Formula	Method	Remark	Inverse interface capacitance (electronic and ionic response) [m²/F]	ΔEOT (relaxed ions) [Å]
cubic HfO2 (110) (distorted by relaxation) on top of tetragonal MoO2 (100)	r2SCAN+rVV10	it rests on a soft mode; an idealized interface; this method failed its lab check	1.7	0.6